Calculated properties

Task: estimate the r2SCAN result for RbBaHgSb (#216).
Answer: conventional cell volume (16 atoms) 605.3 Å³